Within DFT-r2SCAN, yttrium tetraboride (P4/mbm) (T = 300 K) is found to have a phonon frequency at which cumulative κ<sub>lat</sub> reaches 50% of the total of 89 cm^-1 and a phonon frequency at which cumulative κ<sub>lat</sub> reaches 90% of the total of 363 cm^-1.
Within r2SCAN+rVV10, α-PbO (P4/nmm) (at 600 K) is found to have a phonon frequency at which cumulative κ<sub>lat</sub> reaches 50% of the total of 44 cm^-1 and a phonon frequency at which cumulative κ<sub>lat</sub> reaches 90% of the total of 304 cm^-1.
Within DFT-r2SCAN, CuMg<sub>14</sub>AlO<sub>16</sub> (P4/mmm) (T = 300 K) is found to have a phonon frequency at which cumulative κ<sub>lat</sub> reaches 50% of the total of 69 cm^-1 and a phonon frequency at which cumulative κ<sub>lat</sub> reaches 90% of the total of 325 cm^-1.
Within r2SCAN+U, Ni<sub>2</sub>NbBO<sub>6</sub> (Pnma) (T = 300 K) is found to have a phonon frequency at which cumulative κ<sub>lat</sub> reaches 50% of the total of 80 cm^-1 and a phonon frequency at which cumulative κ<sub>lat</sub> reaches 90% of the total of 156 cm^-1.